Simulation summary

Task: estimate the r2SCAN result for tetragonal La-Ru-Ga compound LaRuGa5 in P4/mmm, No. 123.
Answer: Im ε_inter at ħω = 0.5 eV 52, Im ε_inter at ħω = 0.75 eV 38, Im ε_inter at ħω = 1 eV 34, Im ε_inter at ħω = 1.25 eV 25, Im ε_inter at ħω = 1.5 eV 23 and Im ε_inter at ħω = 2 eV 18

Task: estimate the r2SCAN result for monoclinic Ca-Au-Bi compound Ca8Au2Bi in C2/m, No. 12.
Answer: Im ε_inter at ħω = 3 eV 5.8 and Im ε_inter at ħω = 5 eV 3.5

Q: What does r2SCAN give for cubic La-Au-In-Ga compound LaAuInGa in F-43m, No. 216?
A: The Im ε_inter at ħω = 3 eV is 12 and the Im ε_inter at ħω = 5 eV is 6.7.

Q: What does r2SCAN give for orthorhombic AlGa2Ir2NiHf3 in Amm2, No. 38?
A: The Im ε_inter at ħω = 0.5 eV is 24, the Im ε_inter at ħω = 0.75 eV is 19, the Im ε_inter at ħω = 1 eV is 27, the Im ε_inter at ħω = 1.25 eV is 26, the Im ε_inter at ħω = 1.5 eV is 37 and the Im ε_inter at ħω = 2 eV is 24.